DFT results

hexagonal Sr₅Rh₁₉P₁₂ in P6̄2m, #189 by r²SCAN → nearest neighbours (Rh–P) 2.25 Å, nearest neighbours (Sr–P) 3.01 Å, nearest neighbours (Sr–Rh) 3.07 Å
BaAuSb2 in Cmcm by r2SCAN+rVV10 → nearest neighbours (Au–Sb) 2.75 Å, nearest neighbours (Ba–Sb) 3.60 Å
rhombohedral Na₃PbCl₆ in R3̄, #148 by r2SCAN+rVV10 → nearest neighbours (Pb–Cl) 2.55 Å, nearest neighbours (Na–Cl) 2.67 Å
orthorhombic LaPd₅Sn₂ in Immm, #71 by r²SCAN → nearest neighbours (Pd–Sn) 2.63 Å, nearest neighbours (La–Pd) 2.91 Å
Zn6Ga12Sn in R-3m by r²SCAN → nearest neighbours (Ga–Ga) 2.62 Å, nearest neighbours (Zn–Ga) 2.64 Å, nearest neighbours (Ga–Sn) 2.78 Å
orthorhombic RbPbCuF₆ in Imma, #74 by r²SCAN → nearest neighbours (Cu–F) 1.88 Å, nearest neighbours (Pb–F) 2.39 Å, nearest neighbours (Rb–F) 2.82 Å
monoclinic Ga₃UI₇ in Cm, #8 by r2SCAN+U → nearest neighbours (Ga–I) 2.99 Å, nearest neighbours (U–I) 3.03 Å
orthorhombic RbHPo in Amm2, #38 by r2SCAN+rVV10 → nearest neighbours (H–H) 0.75 Å, nearest neighbours (Rb–H) 3.07 Å, nearest neighbours (Po–Po) 3.23 Å
Ba2N2At in C2/c by r2SCAN+rVV10 → nearest neighbours (N–N) 1.29 Å, nearest neighbours (Ba–N) 2.56 Å, nearest neighbours (Ba–At) 3.64 Å
orthorhombic K₂P₃ in Fddd, #70 by r2SCAN+rVV10 → nearest neighbours (P–P) 2.16 Å, nearest neighbours (K–P) 3.30 Å
monoclinic Pd₃Ag₂Au₄ in C2/m, #12 by r²SCAN → nearest neighbours (Pd–Pd) 2.81 Å, nearest neighbours (Au–Au) 2.83 Å, nearest neighbours (Pd–Ag) 2.83 Å, nearest neighbours (Pd–Au) 2.83 Å
trigonal Ta₂NbTe₂S₄ in P3m1, #156 by r2SCAN+rVV10 → nearest neighbours (Ta–S) 2.48 Å, nearest neighbours (Nb–Te) 2.79 Å